DFT results

When YBiSeS2 (R3m) is calculated with rev-vdW-DF2, the unit cell volume (hexagonal axes) is 395.1 Å³ and the number of formula units Z is 3.
We ran PBEsol on CrC (Fm-3m, #225) and found that its unit-cell volume (8 atoms) is 65.58 Å³.
When ZrCu2Ga (P6_3/mmc, #194) is calculated with PBEsol, the conventional cell volume is 118.8 Å³ and the number of formula units Z is 2.
We ran LDA on CsSnClBr2 (P4/mmm, #123) and found that its unit-cell volume is 177.0 Å³, its number of atoms in the cell is 5 and its volume per atom is 35.40 Å³.
We ran rev-vdW-DF2 on CuGaO2 (P4mm, #99) and found that its volume of the conventional unit cell is 49.96 Å³ and its number of atoms in the cell is 4.
When RhSn2 (Fm-3m, #225) is calculated with PET-OMAD-S (machine-learned potential), the conventional cell volume is 251.9 Å³, the number of atoms in the cell is 12 and the volume per atom is 20.99 Å³.
When ZrTaV2Ge2 (P4mm, #99) is calculated with r²SCAN, the volume of the unit cell is 95.61 Å³, the number of atoms in the cell is 6 and the volume per atom is 15.94 Å³.
We ran r²SCAN on Sc6Hg2B (P-3m1) and found that its cell volume V is 187.2 Å³ and its number of atoms in the cell is 9.
When Ag2N2C2SO (Pm) is calculated with r²SCAN+D3(BJ), the cell volume V is 131.6 Å³ and the number of formula units Z is 1.
We ran PET-OMAD-S (machine-learned potential) on YIn2BN4 (I4/mmm) and found that its cell volume (16 atoms) is 193.2 Å³ and its volume per atom is 12.08 Å³.
We ran r²SCAN on CaSnP2O8 (C2/m, #12) and found that its volume of the unit cell (24 atoms) is 302.8 Å³.
We ran r²SCAN on Y4Si3S12 (R3c, #161) and found that its conventional cell volume (hexagonal axes) is 2403 Å³, its number of formula units Z is 6 and its volume per atom is 21.08 Å³.